crystal & space group & system & observed & theory & remark & result \\
\hline
In(SH)S & R3m & - & - & DFT-r2SCAN & - & density ρ 3.53 g/cm^3; ΔE vs. competing phases 48 meV/atom; cohesive energy 3.16 eV/atom \\
Cu2Al2SeS3 & C2 & - & - & DFT-HSE06 & - & calculated band gap Eg 2.88 eV \\
Li11Si6As5Te22 & C2 & - & - & r2SCAN+rVV10 & - & volume 27.0 Å³/atom \\
Mn-Rh compound Mn3Rh & Cmcm & - & Mn3Rh (Pm-3m): ordered moment = 3.5 μB (for Mn, triangular structure, neutron diffraction) & DFT-r2SCAN & - & maximum local magnetic moment 3.78 Bohr magnetons; saturation magnetisation μ_0M_s 0.88 T; spin polarization ratio at the Fermi energy (absolute value) 7 %; energy of the lowest non-ferromagnetic order relative to the ferromagnetic state -242 meV per magnetic atom \\
titanium chromium nickel silicide (TiCrNi3Si) & R3m & - & - & DFT-r2SCAN & - & maximum local magnetic moment 3.21 Bohr magnetons; saturation magnetisation μ_0M_s 0.00 T; spin polarization ratio at the Fermi energy (absolute value) 0.0 %; energy of the lowest non-ferromagnetic order relative to the ferromagnetic state -38 meV per magnetic atom \\
Bi4InSbTe9 & Cm & two-dimensional structure, 1 layer & - & PBE+D3(BJ) & - & cleaving energy 0.45 J m⁻² \\
zirconium iridium antimonide (ZrIrSb) & F-43m & - & - & DFT-PBE & - & density ρ 10.47 g/cm^3; ΔE vs. competing phases -273 meV/atom; cohesive energy 6.36 eV/atom \\
titanium tantalum silicide (TiTaSi2) & P-6m2 & +2.4% uniaxial strain along [001] & - & DFT-r2SCAN & without LO-TO splitting & ω_max(Γ) 419 cm^-1 \\
Al2AsP & P-4m2 & - & - & DFT-PBE & doubtful: it includes the strain energy of another functional's geometry & alloy formation enthalpy from the F-43m parent compounds AlAs and AlP 7.870 meV/atom \\
yttrium titanium tantalum oxide & P-31c & - & - & DFT-HSE06 & - & calculated smallest direct band-gap energy Eg,dir 5.18 eV; density ρ 6.17 g/cm^3; ΔE vs. competing phases 23 meV/atom \\
BiThO3(IO3) & Pc & - & - & r2SCAN+D4 & - & volume 15.2 Å³/atom \\
Zr4Ga2As3S3 & Cmm2 & - & - & DFT-PBE & - & net magnetic moment μ 0.00 Bohr magnetons per atom \\